First-principles data

Calculations on Tl2CoFeF7 in Imma, No. 74 with PBE+U yield a unit-cell volume (44 atoms) of 711.0 Å³.
With BEEF-vdW, we obtain for holmium digallide in Fd-3m, No. 227 (remark: doubtful: the cell isn't fully relaxed) a unit cell volume (24 atoms) of 494.6 Å³.
Calculations on magnesium tungstate in P2_1/c, No. 14 with r²SCAN+rVV10 yield a cell volume V (24 atoms) of 642.9 Å³ and a volume per atom of 26.79 Å³.
Calculations on Cd2Hg2ZnTe5 in Imm2, No. 44 with PBEsol yield a unit cell volume of 659.3 Å³, a number of atoms in the cell of 20 and a volume per atom of 32.97 Å³.
With r2SCAN, we obtain for Mg2InSbN4 in Pmn2_1, No. 31 a unit cell volume (Z = 2) of 222.7 Å³ and a volume per atom of 13.92 Å³.
Calculations on Sn2Cd2SSe3 in R3m, No. 160 with MACE-MPA-0 (machine-learned potential) yield a unit-cell volume (hexagonal axes, 24 atoms) of 598.9 Å³.
With HSE06, we obtain for NaCaCdInBr6 in R3, No. 146 a unit cell volume (hexagonal axes, 30 atoms) of 978.4 Å³.
Calculations on MoSSe in P3m1, No. 156 with rVV10 yield a unit cell volume of 238.9 Å³ and a number of atoms in the cell of 12.
With r2SCAN, we obtain for RbNa2Mn3P3 in P4/nmm, No. 129 a unit cell volume (Z = 2) of 375.5 Å³.
With r2SCAN, we obtain for NbRhCuGa in F-43m a unit-cell volume of 230.7 Å³, a number of atoms in the cell of 16 and a volume per atom of 14.42 Å³.
With rVV10, we obtain for GaB3N2As2 in Pmm2, No. 25 a unit cell volume of 117.5 Å³ and a number of atoms in the cell of 8.
Calculations on Bi3S3O2 in I4/mmm, No. 139 with rev-vdW-DF2 yield a unit cell volume (32 atoms) of 666.9 Å³ and a volume per atom of 20.84 Å³.